DFT results

When sodium tin sulfide (Na$_{2}$SnS$_{3}$) (C2/c) is calculated with r2SCAN, the conventional cell volume (48 atoms) is 1019 Å³ and the volume per atom is 21.22 Å³.
We ran PET-MAD-S 1.6 (machine-learned potential) on BaCaCdAs2 (Cmc21) and found that its conventional cell volume (20 atoms) is 567.5 Å³ and its volume per atom is 28.38 Å³.